DFT results

Y8GaP3Se4 in R-3m, no. 166 by DFT (r2SCAN) => elastic stiffness constant C11 147 GPa, elastic stiffness constant C12 40.3 GPa, elastic stiffness constant C13 51.5 GPa, elastic stiffness constant C33 132 GPa, elastic stiffness constant C44 65.3 GPa, elastic stiffness constant C14 -18.4 GPa
TaNi5Cu2 in I4/mmm, no. 139 by DFT (r2SCAN) => elastic stiffness constant C11 299 GPa, elastic stiffness constant C12 167 GPa, elastic stiffness constant C13 180 GPa, elastic stiffness constant C33 265 GPa, elastic stiffness constant C44 120 GPa, elastic stiffness constant C66 121 GPa
Ba4LaRu3O12 in C2/m, no. 12 by DFT (r2SCAN) => elastic stiffness constant C46 2.9 GPa
Sr4Mg3Rh2 in C2/m by DFT (r2SCAN) => elastic stiffness constant C44 17.9 GPa, elastic stiffness constant C55 11.6 GPa, elastic stiffness constant C66 21.8 GPa, elastic stiffness constant C15 -1.6 GPa, elastic stiffness constant C25 -3.6 GPa, elastic stiffness constant C35 2.7 GPa